With HSE06 with spin–orbit coupling, we obtain for BiScSe3 (space group R3m) an undoped conductivity σ divided by scattering time τ at 300 K of 4.5e-06 ×10¹⁸ per Ω m s, an undoped conductivity σ divided by scattering time τ at 600 K of 0.0056 ×10¹⁸ per Ω m s and an undoped conductivity σ divided by scattering time τ at 900 K of 0.079 ×10¹⁸ per Ω m s.

Calculations on CuGa3As2Te2 (space group P-4m2) with HSE06 with spin–orbit coupling yield an intrinsic a-axis conductivity normalised by the relaxation time τ at 600 K of 0.0013 ×10¹⁸ per Ω m s, an intrinsic a-axis conductivity normalised by the relaxation time τ at 900 K of 0.041 ×10¹⁸ per Ω m s, a relaxation-time-normalized electrical conductivity of the undoped crystal parallel to the c axis at 600 K of 0.0010 ×10¹⁸ per Ω m s and a relaxation-time-normalized electrical conductivity of the undoped crystal parallel to the c axis at 900 K of 0.030 ×10¹⁸ per Ω m s.